Calculated properties

According to PET-OMAD-S (machine-learned potential), AlB2-type MgB2 (P6/mmm) has a conventional cell volume (Z = 1) of 28.44 Å³.
According to DFT-r2SCAN, Cl<sub>2</sub>O<sub>7</sub>Sm<sub>2</sub>Ta<sub>2</sub> (C2/m) has a cell volume V (26 atoms) of 375.4 Å³.
At the PET-OMAD-S (machine-learned potential) level, WTiSiGe3 (C2) shows a conventional cell volume (Z = 2) of 176.9 Å³.
According to DFT-r2SCAN, GeIn<sub>4</sub>S<sub>3</sub> (I4/mmm) has a cell volume (16 atoms) of 354.2 Å³.
At the DFT (LDA) level, tin(IV) selenide (P6<sub>3</sub>/mmc) shows a cell volume V (Z = 2) of 146.1 Å³.
According to AM05, tantalum mononitride (P6<sub>3</sub>/mmc) has a unit cell volume of 42.32 Å³ and a number of formula units Z of 2.
At the EAM (force field) level, L10 iron platinum shows a unit cell volume (2 atoms) of 25.69 Å³ and a volume per atom of 12.84 Å³.
According to DFT-PBEsol, orthorhombic lanthanum indate has a unit cell volume (20 atoms) of 278.3 Å³.
According to DFT (LDA), NbS<sub>8</sub>Sn<sub>2</sub>W (P3m1) has a unit-cell volume (Z = 1) of 230.2 Å³.
At the DFT (LDA) level, ClCs<sub>2</sub>F (P4/mmm) shows a cell volume V of 132.8 Å³ and a number of atoms in the cell of 4.
At the r²SCAN+rVV10 level, MnNNi<sub>2</sub> (Pbcm) shows a conventional cell volume of 159.7 Å³ and a number of atoms in the cell of 16.
According to r²SCAN+rVV10, Ba2NbO3F2 (I4mm) has a unit cell volume (Z = 2) of 264.0 Å³.
According to DFT-PBE, I<sub>2</sub>Li<sub>4</sub>Te (P-42m) has a unit cell volume (Z = 1) of 278.9 Å³.
According to DFT-PBEsol, C<sub>4</sub>NbTa<sub>2</sub>V (Pmm2) has a unit cell volume (Z = 1) of 84.08 Å³.
At the DFT-r2SCAN level, MgScPt4Ga2 (Amm2) shows a cell volume (16 atoms) of 260.3 Å³.
At the DFT-r2SCAN level, Ca<sub>2</sub>FP (P2<sub>1</sub>/c) shows a volume of the conventional unit cell (16 atoms) of 327.8 Å³.
At the DFT-r2SCAN level, Ga<sub>2</sub>HfTe<sub>4</sub> (P-3m1) shows a unit cell volume (Z = 1) of 224.7 Å³.
At the DFT-r2SCAN level, Ag<sub>2</sub>Ba<sub>3</sub>Si<sub>4</sub> (C2/m) shows a unit cell volume of 490.1 Å³, a number of atoms in the cell of 18 and a volume per atom of 27.23 Å³.
At the DFT-r2SCAN level, ThWB4 (Cmmm) shows a unit cell volume of 272.9 Å³ and a number of formula units Z of 4.
According to DFT-r2SCAN, Ga<sub>2</sub>Mo<sub>4</sub>N (P4/mmm) has a unit cell volume of 97.09 Å³, a number of atoms in the cell of 7 and a volume per atom of 13.87 Å³.
According to DFT-PBE, CoNiSi<sub>2</sub> (Pmn2<sub>1</sub>) has a unit cell volume (Z = 2) of 95.68 Å³ and a volume per atom of 11.96 Å³.
At the DFT-r2SCAN level, AlRu<sub>2</sub>W (Fm-3m) shows a conventional cell volume of 226.1 Å³ and a number of atoms in the cell of 16.
At the DFT-PBEsol level, Al<sub>2</sub>Fe<sub>3</sub>Si<sub>4</sub> (Cmcm) shows a unit cell volume of 438.5 Å³ and a number of atoms in the cell of 36.
According to DFT (LDA), LuN (Fm-3m) has a cell volume (Z = 4) of 101.4 Å³.